{"formula": "GeAs₄S₈", "sg": "No. 216", "xc": "r2SCAN+rVV10", "volume of the conventional unit cell [Å³]": 1159, "number of atoms in the cell": 52}
{"formula": "Cd2SeTe", "sg": "I-42d", "xc": "DFT (r2SCAN)", "volume of the conventional unit cell [Å³]": 510.4, "number of formula units Z": 4}
{"formula": "YScCTe", "sg": "P63mc", "xc": "DFT (r2SCAN)", "volume of the conventional unit cell (8 atoms) [Å³]": 162.8}
{"formula": "In₃PS₃", "sg": "No. 8", "xc": "PET-OMAD-S (machine-learned potential)", "volume of the conventional unit cell (Z = 2) [Å³]": 369.9}
{"formula": "CdScAlS₂Te₂", "sg": "No. 5", "xc": "DFT (r2SCAN)", "volume of the conventional unit cell [Å³]": 420.8, "number of formula units Z": 2}
{"formula": "SnSi₁₁", "sg": "No. 146", "xc": "GFN1-xTB (tight binding)", "volume of the conventional unit cell (hexagonal axes, 36 atoms) [Å³]": 814.2, "volume per atom [Å³]": 22.62}
{"formula": "NbCoTe₂", "sg": "No. 156", "xc": "r2SCAN+D3(BJ)", "volume of the conventional unit cell [Å³]": 94.01, "number of formula units Z": 1}
{"formula": "FeCo₃Si₄", "sg": "No. 146", "xc": "DFT (r2SCAN)", "volume of the conventional unit cell (hexagonal axes) [Å³]": 256.3, "number of atoms in the cell": 24}
{"formula": "CO₂", "sg": "No. 227", "xc": "revPBE", "volume of the conventional unit cell [Å³]": 258.7, "number of formula units Z": 8, "volume per atom [Å³]": 10.78}
{"formula": "BiCuSeCl₂", "sg": "No. 62", "xc": "r2SCAN+rVV10", "volume of the conventional unit cell (Z = 4) [Å³]": 457.4}
{"formula": "marcasite-type RuN₂", "xc": "HSEsol", "volume of the conventional unit cell [Å³]": 51.72, "number of formula units Z": 2, "volume per atom [Å³]": 8.619}
{"formula": "InNbTe₃", "sg": "No. 7", "xc": "r2SCAN+rVV10", "volume of the conventional unit cell [Å³]": 1187, "number of formula units Z": 8}
{"formula": "BeMgGeTe₄", "sg": "No. 82", "xc": "DFT (r2SCAN)", "volume of the conventional unit cell [Å³]": 427.6, "number of formula units Z": 2, "volume per atom [Å³]": 30.54}
{"formula": "Cu₂S", "sg": "No. 141", "xc": "PET-MAD-S 1.6 (machine-learned potential)", "volume of the conventional unit cell [Å³]": 180.7, "number of formula units Z": 4}
{"formula": "Mg₁₄ZnMnO₁₆", "sg": "No. 123", "xc": "r2SCAN+U", "volume of the conventional unit cell [Å³]": 302.4, "number of formula units Z": 1}
{"formula": "Pt₂S₃Se", "sg": "No. 6", "xc": "rVV10", "volume of the conventional unit cell [Å³]": 118.9, "number of formula units Z": 1}
{"formula": "BaAg₄Zn", "sg": "No. 187", "xc": "DFT (PBEsol)", "volume of the conventional unit cell [Å³]": 128.0, "number of atoms in the cell": 6}
{"formula": "ZnBeSe₂", "sg": "No. 26", "xc": "HSEsol", "volume of the conventional unit cell (32 atoms) [Å³]": 621.8}
{"formula": "chalcopyrite GaAlAs₂", "sg": "No. 122", "xc": "GFN1-xTB (tight binding)", "volume of the conventional unit cell [Å³]": 365.0, "number of formula units Z": 4}
{"formula": "Cu4MnTe4", "sg": "I-42m", "xc": "DFT (r2SCAN)", "volume of the conventional unit cell [Å³]": 420.8, "number of formula units Z": 2}
{"formula": "15R-ZnS", "sg": "R3m", "xc": "Stillinger-Weber (force field)", "volume of the conventional unit cell (hexagonal axes) [Å³]": 592.5, "number of formula units Z": 15, "volume per atom [Å³]": 19.75}
{"formula": "PbMn₂O₆", "sg": "No. 162", "xc": "HSE12s", "remark": "not the ground state", "volume of the conventional unit cell [Å³]": 93.04, "number of atoms in the cell": 9}
{"formula": "K₃NaIr₈Zn₄Ge₈", "sg": "No. 99", "xc": "r2SCAN+rVV10", "volume of the conventional unit cell [Å³]": 488.6, "number of atoms in the cell": 24}
{"formula": "Mg", "sg": "Fm-3m", "xc": "DFT (LDA)", "volume of the conventional unit cell (4 atoms) [Å³]": 87.27}
{"formula": "Na₂₃Tb₃Mn₁₀O₃₆", "sg": "No. 5", "xc": "r2SCAN+U", "volume of the conventional unit cell (144 atoms) [Å³]": 1567}
{"formula": "Pr₃Cu₄Sn₄", "sg": "No. 71", "xc": "DFT (r2SCAN)", "volume of the conventional unit cell (Z = 2) [Å³]": 487.5}
{"formula": "Fr2AsOCl3F2", "sg": "Cm", "xc": "DFT (r2SCAN)", "volume of the conventional unit cell [Å³]": 500.7, "number of formula units Z": 2}
{"formula": "ZrTa₃Re₄", "sg": "No. 160", "xc": "DFT (r2SCAN)", "volume of the conventional unit cell (hexagonal axes, Z = 9) [Å³]": 1243}
{"formula": "Ag₂CdGeTe₂Se₂", "sg": "No. 5", "xc": "PBE0", "volume of the conventional unit cell [Å³]": 469.5, "number of formula units Z": 2}
{"formula": "ε-Ag₂V₄O₁₁", "xc": "DFT (r2SCAN)", "volume of the conventional unit cell (34 atoms) [Å³]": 418.2}
{"formula": "Ti3Nb2", "sg": "I4/mmm", "xc": "optB86b-vdW", "volume of the conventional unit cell (Z = 2) [Å³]": 170.6}
{"formula": "AlO(OH)·H₂O", "sg": "No. 7", "xc": "r2SCAN+rVV10", "volume of the conventional unit cell (14 atoms) [Å³]": 100.1}